Calculated properties

hexagonal La2O3 (P-3m1), Ge on La's site next to Y on La's site by hybrid DFT (HSE06) (remark: Ge_La–Y_La(-1) has rearranged away from the named sites; the host may rearrange around Ge_La–Y_La(-1)) -> metastable (0/−) defect level above the top of the valence band 2.72 eV, metastable (0/−) defect level below the bottom of the conduction band 2.59 eV, metastable (−/2−) defect level above the top of the valence band 4.85 eV, metastable (−/2−) defect level below the bottom of the conduction band 0.46 eV
In₃GaSe₄ (R3m) by r2SCAN+D3(BJ) -> lowest ω_opt(Γ) (< 0 if imaginary) 17.37 cm⁻¹
GaAlO3 (R32), neutral Ga vacancy, Ga-rich by DFT (r2SCAN) -> E_form 9.7 eV
CsNi2CoO6 (P-31m), (0001) surface, no spin by r2SCAN+U (remark: may be polar) -> surface energy σ 1.0 J/m2
Rb₂Y₂USe₆ (C2/m) by r2SCAN+rVV10 -> electron effective mass 8.30 m0
In2Te3 (Imm2) by r2SCAN+rVV10 -> E_above_hull 9 meV atom⁻¹, cohesive energy (E_coh) 2.97 eV atom⁻¹, D_calc 5.65 g/cm^3, formation energy with SOC -0.407 eV atom⁻¹; vs lab value: In2Te3 (F-43m): cohesive energy = 2.72 eV per atom (heats of formation), density = 5.798 g/cm³ (X-ray), formation enthalpy = -192 kJ/mol, or -0.398 eV/atom
LaRh₂Zn₃ (P6/mmm), +2% [11̄00] uniaxial strain by HISS -> DOS within ~0.2 eV of EF 0.469 states/eV per atom, E_strain 1.412 meV atom⁻¹, uniaxial stress σ (positive in tension) 1.414 GPa
HfCu₆Al₆ (Immm) by DFT (r2SCAN) -> reflectance (λ = 450 nm) 55 %, reflectance (λ = 550 nm) 57 %, reflectance (λ = 633 nm) 58 %, reflectance (λ = 650 nm) 58 %
lithium hexafluoroarsenate (R3̄), Li vacancy by r2SCAN with HSE06 band edges (remark: further charges may be stable) -> ZPL (e⁻ capture at q = 0) 5.44 eV, relaxation energy for electron capture in charge state 0 2.43 eV, mean energy of the phonons coupled to electron capture by a center of charge 0 50 meV, lower bound on the HR factor for electron capture at charge 0 48.5, classical energy barrier to non-radiative electron capture by the defect in charge state 0 0.94 eV, peak photon energy emitted if electron capture by the 0 charge state is radiative 3.02 eV
Hf4RhIn (P4/mmm), (110) surface, 4.6 Å film by DFT (PBEsol) -> calculated energy gap 0.0 eV
CdSe₀.₈₁₂₅S₀.₁₈₇₅/InSb₀.₁₂₅P₀.₈₇₅ heterojunction (substrate: GaSb(110)) by HSE06 + SOC -> valence band offset Ev(CdS₀.₁₈₇₅Se₀.₈₁₂₅) − Ev(InP₀.₈₇₅Sb₀.₁₂₅) -0.805 eV, calculated Eg(CdS₀.₁₈₇₅Se₀.₈₁₂₅) 1.44 eV, calculated Eg(InP₀.₈₇₅Sb₀.₁₂₅) 0.589 eV
SrCaAg₂Ga₂ (P3̄m1) by MACE-MPA-0 (machine-learned potential) -> elastic modulus C44 19.71 GPa, polycrystalline Poisson's ratio ν (Hill average) 0.265, longitudinal wave speed cL in a polycrystal 3.371 km s⁻¹, aggregate shear-wave velocity VS 1.905 km s⁻¹, ΘD (elastic) 216.9 K
NaMgIn₂Cl₅ (Cmc2₁) by r2SCAN+rVV10 -> absolute value of eQV_zz/h at the magnesium nucleus 2.02 MHz, highest NQR transition frequency for Mg 0.600 MHz
KClF4 (I4/mcm) by hybrid DFT (HSE06) -> calculated minimum vertical gap between the valence and conduction bands 5.56 eV
ferric molybdate (P1̄) by r2SCAN+U -> density-of-states mass of conduction electrons 13 m0, effective DOS Nc (T = 300 K) 1.1e+21 per cm³, energy separation to the next conduction band of the same spin 0.04 eV, effective mass (holes) 32 m0, valence-band density-of-states effective mass 9.5 m0, effective density of states in the valence band at 300 K 7.4e+20 per cm³
ZrTaTe₄ (C2/m) by r2SCAN+rVV10 -> Fermi-level DOS including spin-orbit effects 0.48 per eV per atom
AgAlSiSe₄ (I4̄) by hybrid DFT (HSE06) -> calculated min. direct gap 3.236 eV
RbCaAlS₃ (Cmcm) by r2SCAN+rVV10 -> electron effective mass 0.49 m0
Al7BN8 (Cm), interstitial N, in the growth that favours it most by r2SCAN with HSE06 band edges (remark: further charges may be stable) -> defect formation energy at mid-gap 3.75 eV
La₃In₅O₁₂ (110) (Ia3̄d) by DFT (r2SCAN) -> surface ionization potential (IP) 5.8 eV
Ni₅Cu₃Zn₃ (P1) by DFT (r2SCAN) -> shear modulus μ 65.0 GPa, E 173 GPa, Poisson ratio 0.33, D_calc 9.05 g/cm^3, incompressibility K 174 GPa, AU 1.6
Cd₇(HPO₄)₂(PO₄)₂(SeO₃)₂ (P2₁/c) by DFT (r2SCAN) -> electric field gradient (EFG) Vzz at hydrogen nuclei 2.71 ×10²¹ V/m², asymmetry parameter of the electric field gradient at H 0.11, absolute value of eQV_zz/h at the hydrogen nucleus 0.187 MHz, highest NQR transition frequency for H 0.146 MHz, electric field gradient (EFG) Vzz at selenium nuclei -35.3 ×10²¹ V/m², asymmetry parameter of the electric field gradient at Se 0.13
Ag2HgSnTe3S (Cm), at 300 K by r2SCAN+rVV10 -> cubic force at classical thermal amplitudes (% of harmonic) 26, four-phonon percentage of the total scattering rate of heat-carrying phonons 38, percentage of κ_lat carried by phonon coherences 24
Pr₂Sm₃NpN₆ (C2/m) by DFT (r2SCAN) -> M_tot (excl. 4f) 0.00 μB per formula unit